Computed values

At the r²SCAN level, Pt6Zn8Al (space group R-3) shows an unscreened free-carrier plasma energy ħω_p of 5.85 eV, a smallest principal value of unscreened ħω_p of 5.72 eV, a lowest volume plasmon energy Ep of 13.56 eV, a Q_LSP (−ε′/ε″) at 633 nm of 0.95, a solar-weighted absorptance of an optically thick sample of 28 % and a visible light transmission (VLT) through a 10 nm film of 35 %.